Computed values

Formula	Symmetry	Case	Theory	Share of the lattice thermal conductivity that is tunnelling between modes at 300 K by the Boltzmann equation in r2SCAN, with one element's mass changed [%]	Share of the heat-carrying phonons' scattering that is by four-phonon collisions at 300 K by the Boltzmann equation in r2SCAN, with one element's mass changed [%]	Free path beyond which half of the heat is carried at 300 K by the Boltzmann equation in r2SCAN, with one element's mass changed [nm]	Lattice thermal conductivity along a at 300 K by the Boltzmann equation in r2SCAN, with one element's mass changed [W/(m K)]	Lattice thermal conductivity along b at 300 K by the Boltzmann equation in r2SCAN, with one element's mass changed [W/(m K)]	Lattice thermal conductivity along c at 300 K by the Boltzmann equation in r2SCAN, with one element's mass changed [W/(m K)]
Zn2HfO4	C2/m, #12	temperature: 300, mass of: Zn, mass: 112.4	Boltzmann equation in r2SCAN, with Zn's mass set to 112.4	1.89	7.6	74.6	9.26	14.66	13.00
zinc-blende boron arsenide	-	temperature: 300, mass of: B, mass: 27.0	Boltzmann equation in r2SCAN+rVV10, with B's mass set to 27	0.11	3.1	432.7	214.54	214.54	214.54
LaY3O6	Ia-3, #206	temperature: 300, mass of: Y, mass: 138.9	Boltzmann equation in r2SCAN, with Y's mass set to 138.9	9.00	3.0	99.1	7.59	7.59	7.59
BaSiN2	Cmce	temperature: 300, mass of: Ba, mass: 40.1	Boltzmann equation in r2SCAN, with Ba's mass set to 40.1	3.81	5.8	27.6	12.10	5.59	10.94
BaSrHgGe	F-43m	temperature: 300, mass of: Hg, mass: 65.4	Boltzmann equation in r2SCAN, with Hg's mass set to 65.4	14.95	12.7	5.2	0.87	0.87	0.87